r²SCAN+U gives CrTiN$_2$ (No. 166) a largest atom-resolved magnetic moment of 2.33 μB, a saturation magnetization of 0.63 T, a magnitude of the spin polarization at the Fermi level of 85 % and an E(lowest non-FM order) − E(FM) of 94 meV per magnetic atom. r2SCAN meta-GGA predicts that Ba$_3$Be$_4$Si$_4$B$_4$O$_{21}$ (No. 31) (remark: without LO-TO splitting) has a highest phonon wavenumber at q = 0 (without LO–TO splitting) of 1224 cm-1. HSE06 hybrid DFT gives K2TiS3 (C2/c) a calculated E$_g$ (direct) of 2.12 eV and a calculated band-gap energy (incl. SOC) of 2.12 eV. r2SCAN meta-GGA gives ordered CaSn$_{0.5}$Ge$_{0.5}$ (No. 11) a number of 5s electrons per tin atom in filled states of 1.6, a tin 5s band centre (filled states only, Fermi level at zero) of -7.66 eV, a number of 5p electrons per tin atom in filled states of 3.5, a tin 5p band centre (filled states only, Fermi level at zero) of -2.47 eV, a number of 4s electrons per germanium atom in filled states of 1.6 and a germanium 4s band centre (filled states only, Fermi level at zero) of -8.60 eV.